HSE12s+SOC predicts that ZrSi2 in Cmcm has a cell volume V (12 atoms) of 198.2 Å³ and a volume per atom of 16.52 Å³.
r2SCAN+rVV10 predicts that ScSnSbS5 in C2/m has a cell volume V (32 atoms) of 751.0 Å³.
GGA-PBEsol gives Li₃SnTe in P4/nmm, tetragonal a cell volume V (10 atoms) of 214.8 Å³ and a volume per atom of 21.48 Å³.
PET-OMATPES (a learned potential that was trained on r2SCAN), at its own relaxed structure and not DFT's predicts that rock-salt RbI in Fm-3m has a cell volume V (8 atoms) of 406.5 Å³.
GGA-PBEsol predicts that CaGaGeH in P3m1 has a cell volume V of 68.71 Å³ and a number of formula units Z of 1.
GGA-PBEsol gives BaAl₂ZrO₆ in P4/mmm, tetragonal a cell volume V (10 atoms) of 104.8 Å³ and a volume per atom of 10.48 Å³.
r²SCAN predicts that Mn₉Co₁₆Si₇ in Fm-3m, cubic has a cell volume V of 1403 Å³, a number of formula units Z of 4 and a volume per atom of 10.96 Å³.
PET-OMat-S+D3(BJ) (machine-learned potential) predicts that TiVBr₆ in P-31m, trigonal has a cell volume V (8 atoms) of 218.2 Å³ and a volume per atom of 27.28 Å³.
r²SCAN gives Cs₂CuIrCl₆ in Fm-3m, cubic a cell volume V (Z = 4) of 982.1 Å³ and a volume per atom of 24.55 Å³.
r²SCAN gives Hf₂TaC₂N in P-3m1, trigonal a cell volume V of 70.35 Å³, a number of formula units Z of 1 and a volume per atom of 11.73 Å³.
HSE predicts that PbSn₄S₂Te₃ in I4/mmm, tetragonal has a cell volume V (Z = 2) of 600.1 Å³ and a volume per atom of 30.01 Å³.
r2SCAN+rVV10 predicts that SiTeH₂ in Cm, monoclinic (remark: doubtful: it relaxed to a cell whose proportions differ from the given one's by over 8%) has a cell volume V (Z = 2) of 193.5 Å³.